First-principles data

hexagonal cadmium selenide, +2% biaxial strain in the (10-10) plane; PBEsol+D3; frequency of the lowest Γ-point optical mode (negative values denote imaginary frequencies): 30.85 1/cm
Cs₄Si₂As₃P [No. 8]; r²SCAN+D4; hole eff. mass (directional harmonic avg.): 0.784 mₑ
Y₃Si₂ [No. 71]; r2SCAN meta-GGA; 400–700 nm absorption cross section per volume of a sphere in water in the small-particle limit: 16 μm²/μm³; 700–1350 nm absorption cross section per volume of a sphere in water in the small-particle limit: 7.0 μm²/μm³
MgPdCuAl [No. 216]; r2SCAN meta-GGA; Pd 4d projected DOS at the Fermi level (states/eV per Pd atom): 0.18; Cu 3d projected DOS at the Fermi level (states/eV per Cu atom): 0.078; Al 3p projected DOS at the Fermi level (states/eV per Al atom): 0.49
Sr₅In₂ [No. 72]; r2SCAN meta-GGA; K_0: 21 GPa
FeB₃O₆ [No. 194]; r²SCAN+U; magnetic moment per atom: 0.0 μB per atom
UH8C14O6 [C2/m], (100) surface, ending in O over 4 H, from the bulk band edges; HSE06 hybrid DFT; surface EA: 4.0 eV
CaPd₄Au₈ [No. 139]; r2SCAN meta-GGA; DOS(E_F) (with SOC): 0.35 per eV per atom
cubic CuI(110)/InGaAs₂(112) [zincblende (110)] stack, fit 2; r²SCAN+rVV10 with HSE06 band edges (remark: not checked against measurements); hole barrier from CuI into InGaAs₂: -0.43 eV; electron barrier from InGaAs₂ into CuI: 1.57 eV
Sc3Zr3VBi2 [P-62m]; PET-OMat-S (machine-learned potential) (remark: without LO-TO splitting); highest phonon wavenumber at q = 0 (without LO–TO splitting): 272 1/cm
Mn₂ScTaO₆ [No. 14]; r²SCAN+U; average QTAIM charge of Mn: 1.53 e; average QTAIM charge of Sc: 2.12 e; average QTAIM charge of Ta: 3.02 e; average QTAIM charge of O: -1.37 e
Sc₂Br₃ [No. 12]; r2SCAN meta-GGA; D_calc: 3.70 g/cm³; formation energy ΔE_cp relative to the most competing phases: -22 meV/atom; cohesive energy: 4.04 eV per atom
Hg₃NiO₅ [No. 15]; r²SCAN+U; D_calc: 9.34 g/cm³; formation energy ΔE_cp relative to the most competing phases: 163 meV/atom
Y3PdPt2Sn3 [P-62m]; r2SCAN meta-GGA; elastic modulus c11: 188 GPa; elastic modulus c12: 72.1 GPa; elastic modulus c13: 85.3 GPa; elastic modulus c33: 154 GPa; elastic modulus c44: 64.2 GPa
BiCu16Hg7InSi7Te32 [P-42m], (100) surface; r2SCAN meta-GGA; surface formation energy: 0.4 J/m²
CdSnSCl₂ [No. 63]; DFT-LDA; mean atomic volume: 23 Å³/atom
2H-niobium disulfide, -1.2% biaxial strain in the (0001) plane; rVV10; frequency of the lowest Γ-point optical mode (negative values denote imaginary frequencies): 32.06 1/cm
La₃FeSb [No. 221]; r²SCAN+rVV10; La 5d projected DOS at the Fermi level (states/eV per La atom): 0.74; La 4f projected DOS at the Fermi level (states/eV per La atom): 0.092; Fe 3d projected DOS at the Fermi level (states/eV per Fe atom): 0.49; Sb 5s projected DOS at the Fermi level (states/eV per Sb atom): 0.008; Sb 5p projected DOS at the Fermi level (states/eV per Sb atom): 0.083
Hf₃Fe₂Pd [No. 123]; r2SCAN meta-GGA; optical reflectivity R at 450 nm: 48 %; optical reflectivity R at 550 nm: 48 %; optical reflectivity R at 633 nm: 47 %; optical reflectivity R at 650 nm: 47 %
Ba₂Sb₂O₅ [No. 14]; r2SCAN meta-GGA; √⟨u²⟩ per Cartesian component for Ba at 0 K: 0.039 Å; √⟨u²⟩ per Cartesian component for Sb at 0 K: 0.037 Å; √⟨u²⟩ per Cartesian component for O at 0 K: 0.068 Å
FrPb(CO₃)F [No. 187]; r²SCAN shifted to the HSE06 gap; long-wavelength index of refraction: 1.80; ε_inf: 3.22; n(589 nm): 1.83; long-wavelength birefringence: 0.119; Δn at 589 nm: 0.128; Abbe's number: 33
MgCdHg₂Te₄ [No. 156]; DFT-LDA (remark: doubtful: it includes the strain energy of another functional's geometry); E_form: -0.3 eV per atom
TaRhZn [No. 129]; r2SCAN meta-GGA; E_form: -0.5 eV per atom
Ca₂Pt₃Sn [No. 166]; r2SCAN meta-GGA; elastic modulus c11: 198 GPa; elastic modulus c12: 66.6 GPa; elastic modulus c13: 86.6 GPa; elastic modulus c33: 218 GPa; elastic modulus c44: 35.6 GPa; elastic modulus c14: 9.1 GPa